Computed values

orthorhombic CaCu₂Au₁₀ (Fmmm, orthorhombic) | r2SCAN meta-GGA | permittivity at 633 nm (ε1): -10 | permittivity at 633 nm (ε2): 8.8
ScMo2Al (P4mm) | r2SCAN meta-GGA | permittivity at 633 nm (ε1): 8.4 | permittivity at 633 nm (ε2): 33
orthorhombic SrAgGa₃ (Cmcm, orthorhombic) | r2SCAN meta-GGA | permittivity at 633 nm (ε1): -9.0 | permittivity at 633 nm (ε2): 17
orthorhombic YAgZn₂ (Cmcm, orthorhombic) | r2SCAN meta-GGA | permittivity at 633 nm (ε1): -6.5 | permittivity at 633 nm (ε2): 12